{"formula": "KLi4I5", "sg": "I-4", "xc": "r2SCAN meta-GGA", "net moment per formula unit [μB]": 0.00}
{"formula": "NiHg₂K₂Se₄", "sg": "C2/m", "xc": "r²SCAN+rVV10", "total magnetic moment per formula unit [μB]": 0.00}
{"formula": "Bi2FeAlO6", "sg": "R3", "xc": "LDA+U", "remark": "other calculations of this phase find no net moment", "magnetic moment [μB per formula unit]": 5.0}
{"formula": "ZnAu₃", "sg": "Pmmn", "xc": "r2SCAN meta-GGA", "total magnetic moment [μB/formula unit]": 0.00}
{"formula": "IrRh₅Mg₄", "sg": "P4/mmm", "xc": "r2SCAN meta-GGA", "total spin moment per formula unit [μB]": 0.00}
{"formula": "SnSiO3", "sg": "R-3", "xc": "r²SCAN+rVV10", "magnetic moment [μB per formula unit]": 0.00}
{"formula": "InNbTe₂O₈", "sg": "Pca2₁", "xc": "r2SCAN meta-GGA", "net magnetic moment [μB per formula unit]": 0.00}
{"formula": "Cd₂NaKP₂", "sg": "Pmma", "xc": "rev-vdW-DF2", "magnetic moment [μB per formula unit]": 0.00}
{"formula": "Bi₆ZnNa", "sg": "P2₁/m", "xc": "r²SCAN+rVV10", "magnetic moment [μB per formula unit]": 0.00}
{"formula": "ZrMo2O8", "sg": "P-31c", "xc": "r²SCAN+rVV10", "net moment m per formula unit [μ_B]": 0.00}
{"formula": "Tl5I2Cl3", "sg": "C2/m", "xc": "r²SCAN+rVV10", "total magnetic moment [μB per formula unit]": 0.00}
{"formula": "Ca2Zr3O8", "sg": "P-1", "xc": "HSE06 hybrid DFT", "net magnetic moment [μB per formula unit]": 0.00}
{"formula": "VTi₅C₅", "sg": "C2/m", "xc": "DFT (PBEsol)", "total spin moment [μB per formula unit]": 0.00}
{"formula": "Sc₂₃AgTe₁₂S₂₄", "sg": "Pmm2", "xc": "HSEsol", "magnetic moment [μB per formula unit]": 0.00}
{"formula": "Al₅Ir₂Co₂Rh", "sg": "P4/mmm", "xc": "DFT (PBEsol)", "remark": "another spin order may be lower", "magnetic moment [μB per formula unit]": 0.55}
{"formula": "YHS", "sg": "P6₃/mmc", "xc": "DFT (PBE)", "total spin moment [μB/formula unit]": 0.00}
{"formula": "Cs2UBr6", "sg": "Fm-3m", "xc": "PBEsol+U", "net moment [μB/formula unit]": 2.00}
{"formula": "Zr₂MgTbNaB₅", "sg": "P-3", "xc": "r²SCAN+rVV10", "remark": "4f moments left out", "magnetic moment [μB per formula unit]": 0.00}
{"formula": "AlB2-type MnB₂", "xc": "DFT (PBEsol)", "total spin moment per formula unit [μB]": 0.00}
{"formula": "HfLi₂S₃", "sg": "P2₁/m", "xc": "rev-vdW-DF2", "net moment per formula unit [μB]": 0.00}
{"formula": "HgI₂O₆", "sg": "P2₁/c", "xc": "r²SCAN+D4", "total magnetic moment [μB per formula unit]": 0.00}
{"formula": "Mn₂GeSe₅", "sg": "P-1", "xc": "r²SCAN+rVV10", "net moment m per formula unit [μ_B]": 0.00}
{"formula": "K₂CS₃", "sg": "C2/m", "xc": "r2SCAN meta-GGA", "magnetic moment [μB per formula unit]": 0.00}
{"formula": "ZnMg₂O₃", "sg": "Cmc2₁", "xc": "HSE06 hybrid DFT", "magnetic moment [μB per formula unit]": 0.00}
{"formula": "Cr₇O₁₂", "sg": "R3c", "xc": "r²SCAN+U", "net magnetic moment [μB per formula unit]": 18.00}
{"formula": "Ti₆KO₄N₄", "sg": "P2₁/m", "xc": "r2SCAN meta-GGA", "net magnetic moment [μB per formula unit]": 0.00}
{"formula": "In₂Mg₃Sc₃", "sg": "Pmmm", "xc": "r2SCAN meta-GGA", "net magnetic moment [μB/formula unit]": 0.85}
{"formula": "Ir₅Ge₃", "sg": "I4/mcm", "xc": "r2SCAN meta-GGA", "total magnetic moment [μB per formula unit]": 0.00}
{"formula": "CoNiRhAl", "sg": "I-4m2", "xc": "DFT (PBEsol)", "remark": "another spin order may be lower", "magnetic moment [μB/formula unit]": 2.06}
{"formula": "Al₄PdCu₃Zr₄", "sg": "P2/m", "xc": "DFT (PBEsol)", "remark": "another spin order may be lower", "net moment per formula unit [μB]": 2.39}
{"formula": "Ni₂CoFe", "sg": "Pmm2", "xc": "r2SCAN meta-GGA", "remark": "another spin order may be lower", "net magnetic moment [μB/formula unit]": 6.04}
{"formula": "LaSbFe₂O₆", "sg": "R3", "xc": "DFT (PBE)", "remark": "another spin order may be lower", "magnetic moment [μB/formula unit]": 6.0}